DFT results

β-silicon nitride, B on the Si site neighboring P on the Si site by HSE (remark: some electrons of B_Si–P_Si(-4) may be the host's own; B_Si–P_Si(-4) may not be converged) → transition level above valence band (-2/-4) 5.60 eV, transition level below conduction band (-2/-4) 0.17 eV